{"compound": "tetragonal HgCu2SiSe4", "space_group": "I-42m, #121", "method": "r2SCAN meta-GGA", "remark": "without LO-TO splitting", "maximum zone-center phonon frequency (no LO-TO splitting) [cm^-1]": 404}
{"compound": "rhombohedral GaCo8Fe4Si3", "space_group": "R-3m, #166", "method": "r2SCAN meta-GGA", "ΔEf [eV/atom]": -0.39}